| crystal | space group | method | result | measured |
|---|---|---|---|---|
| V3WS6 | P6_322 | r2SCAN | formation energy relative to the convex hull 234 meV/atom; cohesive energy per atom 4.92 eV per atom; D_calc 5.43 g/cc; formation energy E_f calculated with spin–orbit coupling (SOC) -0.946 eV per atom | - |
| SrIn2P2 | P6_3/mmc | r²SCAN+rVV10 | formation energy relative to the convex hull 0.0 meV/atom; cohesive energy per atom 3.65 eV per atom; D_calc 4.83 g/cc | - |
| LiTl2InCl6 | Fm-3m | r²SCAN+rVV10 | formation energy relative to the convex hull 6 meV/atom; cohesive energy per atom 3.20 eV per atom; D_calc 4.96 g/cc; formation energy E_f calculated with spin–orbit coupling (SOC) -1.479 eV per atom | - |
| BaRuOF4 | Pbcm | r2SCAN | formation energy relative to the convex hull 7 meV/atom; cohesive energy per atom 4.91 eV per atom; D_calc 5.55 g/cc | - |
| Na2LiInSb2 | Ibam | r²SCAN+rVV10 | formation energy relative to the convex hull 0.0 meV/atom; cohesive energy per atom 2.56 eV per atom; D_calc 4.24 g/cc; formation energy E_f calculated with spin–orbit coupling (SOC) -0.542 eV per atom | - |
| Ag2CoBr4 | I-42m | r²SCAN+U+rVV10 | formation energy relative to the convex hull 63 meV/atom; D_calc 5.24 g/cc | - |
| Na6Si2Se7 | C2/c | r²SCAN+rVV10 | formation energy relative to the convex hull 1 meV/atom; cohesive energy per atom 3.44 eV per atom; D_calc 3.29 g/cc | Na6Si2Se7 (monoclinic): density = 3.24 g/cm³ |
| Tl2PbO4 | Fd-3m | r2SCAN | formation energy relative to the convex hull 29 meV/atom; cohesive energy per atom 3.51 eV per atom; D_calc 9.70 g/cc; formation energy E_f calculated with spin–orbit coupling (SOC) -0.817 eV per atom | - |
| TlMgF5 | C2/c | r2SCAN | formation energy relative to the convex hull 23 meV/atom; cohesive energy per atom 3.94 eV per atom; D_calc 5.53 g/cc; formation energy E_f calculated with spin–orbit coupling (SOC) -2.748 eV per atom | - |
| BaGa2Ge2O8 | P2_1/c | r2SCAN | formation energy relative to the convex hull 0.0 meV/atom; cohesive energy per atom 5.15 eV per atom; D_calc 4.45 g/cc | - |
| V2CoPt9 | P4/mmm | r2SCAN | formation energy relative to the convex hull 4 meV/atom; cohesive energy per atom 5.83 eV per atom; D_calc 18.07 g/cc; formation energy E_f calculated with spin–orbit coupling (SOC) -0.386 eV per atom | - |
| RuPS | P2_1 | r2SCAN | formation energy relative to the convex hull 47 meV/atom; cohesive energy per atom 4.94 eV per atom; D_calc 6.01 g/cc | RuPS (arsenopyrite type, P21/c): density = 6.04 g/cm³ (298 K, X-ray density) |
| CsNaOs2O8 | P-3m1 | r2SCAN | formation energy relative to the convex hull 35 meV/atom; cohesive energy per atom 4.73 eV per atom; D_calc 4.33 g/cc; formation energy E_f calculated with spin–orbit coupling (SOC) -1.337 eV per atom | - |